Computed values

formula & space group & case & method & remark & result \\
\hline
InGaSnO5 & P2/m & - & r²SCAN & - & hydrostatic pressure coefficient of the energy gap 51.0 meV/GPa; theoretical dE_g/d ln V -7.70 eV; theoretical hydrostatic deformation potential of the lowest direct gap (dE/d ln V) -7.70 eV; bulk modulus of elasticity 151 GPa \\
Sn₂AgMgSr & I4̄m2 & (100) facet, t_film = 13.8 Å & r2SCAN+D3(BJ) & - & surface energy 1.0 J m⁻² \\
VNaCs₂O₄ & P2₁/m & - & r²SCAN & - & static k value 8 \\
ScCu₂YTe₄ & P2/m & holes in the valence band & HSE06 with spin–orbit coupling & - & S at carrier concentration 1e+18 cm⁻³ and T = 600 K 446 uV/K; S at carrier concentration 1e+19 cm⁻³ and T = 600 K 278 uV/K; S at carrier concentration 1e+20 cm⁻³ and T = 600 K 128 uV/K \\
Pd₃La₃Ge & Imm2 & - & r²SCAN & - & electron-phonon coupling strength 0.48; relative contribution of the three lowest phonon branches to λ 36 %; superconducting critical temperature Tc 0.47 K; Tc^aniso 0.57 K; McMillan superconducting critical temperature 0.55 K; Allen–Dynes Tc 0.56 K \\
CoWB & Pnma & - & r2SCAN with spin–orbit coupling & The undoped crystal's own electrons and holes change the coefficient by 10 μV/K or more up to 10²¹ per cm³ at 300 K, up to 10²¹ at 600 K and up to 10²¹ at 900 K, and the second set's often at heavier doping and lower temperature too. Those values, of which some even have their sign reversed, hang on the overlap, and on giving electrons and holes the same relaxation time. r2SCAN can close a real gap. HSE06 gives these bands no gap & intrinsic conductivity per unit relaxation time (σ/τ) at T = 300 K 66 ×10¹⁸ per Ω m s; intrinsic conductivity per unit relaxation time (σ/τ) at T = 600 K 69 ×10¹⁸ per Ω m s; intrinsic conductivity per unit relaxation time (σ/τ) at T = 900 K 75 ×10¹⁸ per Ω m s \\
MgHf3N & Cmcm & - & r²SCAN & - & shear modulus of elasticity 78.3 GPa; E 194 GPa; negative ratio of transverse to axial strain 0.24; density ρ 10.7 g/cm^3; bulk modulus of elasticity 121 GPa; A^U 0.16 \\
MgHfZnGa & Pmmm & - & r²SCAN & - & gallium electric field gradient (Vzz) 9.36 ×10²¹ V/m²; asymmetry parameter of the electric field gradient at Ga 0.42; absolute value of the nuclear quadrupole coupling constant of gallium 38.7 MHz; Ga NQR frequency ν_NQR (highest line) 19.9 MHz \\
MnAl & P4/nmm & - & r²SCAN & - & (ρλ)_max (worst transport axis) 26.9 ×10⁻¹⁶ Ω m² \\
CoPdGe4 & R-3m & -1% biaxial strain in the (0001) plane & HSE & - & theoretical Eg 0.0 eV \\
CuAcKO₃ & C2/m & - & r²SCAN & - & magnetic transition temperature from mean-field theory (MFT) 435 K; asymptotic Curie temperature -329 K; magnon bandwidth 450 meV; fastest spin-wave speed 270 km/s \\
InAu₈Ag₂ & C2/m & - & r²SCAN & metallic, and in good metals electrons carry most of the heat & electronic thermal conductivity κe at 300 K estimated using the Wiedemann-Franz law 96 W m-1 K-1; K/μ 5.62; longitudinal sound velocity 3.14 km/s; vt 1.19 km/s; mean sound velocity vm 1.35 km/s; Debye temperature 152 K; minimum phonon thermal conductivity 0.44 W m-1 K-1 \\
Cu5Si & Cmmm & - & r²SCAN & - & 3d-projected local density of states at the Fermi level per eV per copper atom 0.11; 3p-projected local density of states at the Fermi level per eV per silicon atom 0.54 \\
B-terminated CuAl2-type Ta₂B (001)/K (110) interface & - & - & r2SCAN+rVV10 & - & interfacial cleavage energy 1.31 J m⁻²; effective work of adhesion min(W_sep, 2γ_metal) 0.26 J m⁻²; wetting angle θ 0 deg; film–substrate separation 2.49 Å \\
MgIn2GaSn2 & Ibam & - & r²SCAN & - & magnesium electric field gradient (Vzz) -0.22 ×10²¹ V/m²; asymmetry parameter of the electric field gradient at Mg 0.74; absolute value of the nuclear quadrupole coupling constant of magnesium 1.05 MHz; Mg NQR frequency ν_NQR (highest line) 0.289 MHz; indium electric field gradient (Vzz) -4.91 ×10²¹ V/m²; asymmetry parameter of the electric field gradient at In 0.36 \\
Zn₇La₄Ge₆ & C2/m & - & r²SCAN & - & average volume per atom 21 Å^3/atom \\
Pt₃Zn₂O₈ & C2/m & - & r²SCAN & has imaginary modes & minimum phonon frequency (negative if imaginary) -11 1/cm; maximum phonon frequency 699 1/cm; maximum longitudinal phonon frequency at the Gamma point 699 1/cm \\
Th₄N₂Sb₂SO & C222 & - & r²SCAN & - & hole eff. mass (directional harmonic avg.) 0.302 m_e; median optical transition energy 3.187 eV \\
AlLaPbS₄ & P2₁/m & fixed BaLaAlS₄ cell & M11 & - & theoretical Eg 7.8 eV \\
CdS (0001)–Ho interface & - & - & r2SCAN with HSE06 band edges & this method failed a lab check: a barrier's change between two contacts on one III–V crystal; this method failed a lab check: a barrier's change between two nitrides or other such compounds on Si or Ge; 4f levels left out & electron barrier height -0.46 eV; hole barrier height 2.62 eV \\
DyAg(C2O4)(SO4)·H2O & C2/m & - & r2SCAN+rVV10 & - & mh* along b 1.8 m_e; hole mass 6° off the c-axis 3.1 m_e; hole effective mass at 6° from the a* axis 17 m_e \\
Ni₃P₂O₈ & Cmce & - & r2SCAN+U & the magnetic order is undecided & largest site-resolved magnetic moment 1.72 μ_B; volume magnetization μ0M 0.19 T; energetic preference for ferromagnetism over the lowest-lying alternative ordering -3 meV per magnetic atom \\
a-In₁₅Sb₅Se₈₀ & - & - & r2SCAN with HSE06's shift & a learned potential made the glass & real part of the refractive index at 1550 nm 2.974 \\
CdCu₂Sc₃ & P4/mmm & - & PET-OMAD-S (machine-learned potential) & without LO-TO splitting & highest phonon wavenumber at q = 0 (without LO–TO splitting) 228 1/cm \\